DFT results

formula & space group & system & theory & remark & result \\
\hline
ZnSr$_2$Si$_2$O$_7$ & P$\bar{4}$2$_1$m & P replacing Si (P$_{Si}$), under the most favorable growth conditions for the defect & r2SCAN with HSE06 band edges & - & E$_f$(q = +1, E$_F$ = E$_{VBM}$) -2.92 eV; E$_f$(q = -1, E$_F$ = E$_{VBM}$) 7.07 eV \\
Ni$_3$LiO$_4$ & C2/m & start: r²SCAN+U & G0W0@r2SCAN+U & - & conduction band edge spin splitting (G0W0 on r2SCAN+U) 1.45 eV; energy separation between the spin-up and spin-down VBMs in one-shot GW starting from r2SCAN+U 0.47 eV \\
Ga$_2$BiSe$_4$ & P4/nnc & - & r2SCAN+SOC & - & spin splitting ΔE$_{VB}$ 0.00 meV; VB spin-splitting coefficient α 0.00 eV Å; conduction-band spin splitting Δ$_c$ 0.00 meV; SOC-induced spin-splitting parameter α (conduction band) 0.00 eV Å \\
ZnV$_4$GeC$_2$ & P$\bar{6}$m2 & S replacing C (S$_{C}$), 1 out of 8 & r2SCAN+SOC & - & energy of substitution 1.16 eV \\
Bi$_2$Sb$_4$Se$_3$Te$_6$ & P3m1 & Ti replacing Bi (Ti$_{Bi}$) (next to 6 Te), 1 out of 6 & LDA & doubtful: it includes the strain energy of another functional's geometry & energy of substitution -0.75 eV \\
CuSnB$_2$O$_6$ & P$\bar{1}$ & - & r²SCAN & - & stiffness matrix element C$_{24}$ -17.8 GPa; stiffness matrix element C$_{25}$ 19.2 GPa; stiffness matrix element C$_{26}$ 10.9 GPa; stiffness matrix element C$_{34}$ -29.4 GPa; stiffness matrix element C$_{35}$ 12.9 GPa; stiffness matrix element C$_{36}$ 2.6 GPa \\
C$_{20}$H$_{16}$N$_2$O & P$\bar{1}$ & - & r2SCAN+rVV10 & - & ΔE$_f$ -0.06 eV/atom \\
C$_{15}$H$_{14}$O$_2$S & P$\bar{1}$ & - & r2SCAN+rVV10 & - & S-site V$_{zz}$ 15.4 ×10²¹ V/m²; S-site field-gradient asymmetry parameter 0.48; absolute value of eQV_zz/h at the sulfur nucleus 25.8 MHz; S NQR frequency ν$_{NQR}$ (highest line) 13.4 MHz \\
Zn$_3$Cu$_9$La & C2/m & - & r²SCAN & - & 400–700 nm absorption cross section per volume of a sphere in water in the small-particle limit 20 μm²/μm³; 700–1350 nm absorption cross section per volume of a sphere in water in the small-particle limit 2.8 μm²/μm³ \\
Ag2RhSiSe5 & C2/m & - & r2SCAN+rVV10 & - & magnetic moment per atom 0.00 Bohr magnetons per atom \\
YbPd2Sn & Fm-3m & - & r²SCAN & - & Yb 5d contribution to N(E$_F$) in states per eV per Yb atom 0.43; Yb 4f contribution to N(E$_F$) in states per eV per Yb atom 4.42; Pd 4d contribution to N(E$_F$) in states per eV per Pd atom 0.29; Sn 5s contribution to N(E$_F$) in states per eV per Sn atom 0.038; Sn 5p contribution to N(E$_F$) in states per eV per Sn atom 0.57 \\
rhombohedral KLuS$_2$ (0001) with an orthorhombic ZrPtGe (001) overlayer & - & - & r2SCAN+rVV10 & - & d$_{min}$ (film–substrate) 3.52 Å; potential step due to the interface dipole 2.91 eV \\
Au$_2$VTa$_2$C$_2$ & R$\bar{3}$m & (0001)-oriented surface & r²SCAN & - & E$_{vac}$ − E$_F$ 4.25 eV \\
V6AlSb & Pm-3 & - & r²SCAN & metallic, and in good metals electrons carry most of the heat & bulk modulus divided by modulus of rigidity 3.23; longitudinal speed of sound 6.11 km s⁻¹; transverse speed of sound 2.86 km s⁻¹; Debye velocity 3.22 km s⁻¹; Debye temperature T$_D$ 395 K; lower limit of lattice thermal conductivity 1.1 W/(m K) \\
Al$_9$NbTi$_2$ & P$\bar{3}$m1 & - & BEEF-vdW & - & compression modulus 114 GPa \\
TiCrO$_4$ & Pna2$_1$ & - & r2SCAN+U & - & highest magnetic moment on any atom 1.83 μ_B; magnetic polarization J 0.39 T; E(lowest non-FM order) − E(FM) 16 meV per magnetic atom \\